First-principles data

## LaNiO6Br in P312
PBEsol results
remark: not the ground state; doubtful: two programs disagree under PBEsol
total magnetic moment per formula unit: 2.00 μB

## PdSi3 in R-3m
r2SCAN results
total magnetic moment per formula unit: 0.00 μB

## TiCu2Te3 in C222
r²SCAN+rVV10 results
total magnetic moment per formula unit: 0.00 μB

## β-WSi2
r2SCAN results
total magnetic moment per formula unit: 0.00 μB